DFT results

Task: estimate the DFT (PBEsol) result for AgCuAl2Se4 (I-4).
Answer: lowest optical phonon at the zone centre (negative if imaginary) 40.90 cm⁻¹